r2SCAN+U predicts that Sr2FePdO6 (R-3) (at 300 K) (remark: These force constants put the top of the spectrum at 605 cm⁻¹, where frozen waves give 657, so the fit is doubtful) has a wavenumber below which vibrational modes carry 50% of the heat current of 91 cm⁻¹ and a wavenumber below which vibrational modes carry 90% of the heat current of 296 cm⁻¹.
r2SCAN gives LiY₂SbO₆ (R3) an E_form of -2.8 eV atom⁻¹.
HSE06+SOC predicts that holes in Be2PN3 (Cmc21) has a (PF/τ)_max (300 K, abs(S) ≥ 100 μV/K) of 8.4 ×10¹⁰ W/(m K² s).
r2SCAN+rVV10 gives Ce₂BiN (P4/nmm) a stiffness coefficient c11 of 109 GPa, a stiffness coefficient c12 of 67.3 GPa, a stiffness coefficient c13 of 17.2 GPa, a stiffness coefficient c33 of 126 GPa, a stiffness coefficient c44 of 18.0 GPa and a stiffness coefficient c66 of 62.9 GPa.